First-principles data

At the GFN1-xTB (tight binding) level, NbW7 in #123 (external pressure of 8 GPa) shows a cell volume per atom of 16.3 Å^3/atom.